Compound, Symmetry, Theory, Result
Ag2HgSnS2Se2, Fmm2, LDA, volume of the unit cell 795.7 Å³; number of formula units Z 4
YMg4Cu, Cmmm, r²SCAN, volume of the unit cell 1054 Å³; number of formula units Z 8
Ba2PdIr3O12, R-3m, r²SCAN, volume of the unit cell (hexagonal axes) 735.5 Å³; number of atoms in the cell 54; volume per atom 13.62 Å³
Ag4Cd5Al, P4/mmm, GGA-PBEsol, volume of the unit cell (Z = 1) 183.7 Å³
LaIn2Al2, I4/mmm, MACE-MPA-0 (machine-learned potential), volume of the unit cell (Z = 2) 245.9 Å³
NiSi4B28As30, R3m, r²SCAN, volume of the unit cell (hexagonal axes) 2667 Å³; number of formula units Z 3
Ti2Si2O7, P-1, r²SCAN+U, volume of the unit cell (11 atoms) 122.0 Å³; volume per atom 11.09 Å³
Ba2SrV2O8, R3m, r²SCAN, "volume of the unit cell (hexagonal axes, Z = 3) 594.8 Å³"
zinc-blende AlP, F-43m, GGA-PBE, volume of the unit cell 167.0 Å³; number of formula units Z 4; volume per atom 20.88 Å³
α-quartz GeO2, -, GGA-PBE, volume of the unit cell (Z = 3) 129.3 Å³
ordered NaHgTe0.25Se0.75, Cm, GGA-PBEsol, volume of the unit cell 676.4 Å³; number of atoms in the cell 24
Al2SeSBr2, P-1, SCAN+rVV10, volume of the unit cell 324.0 Å³; number of atoms in the cell 12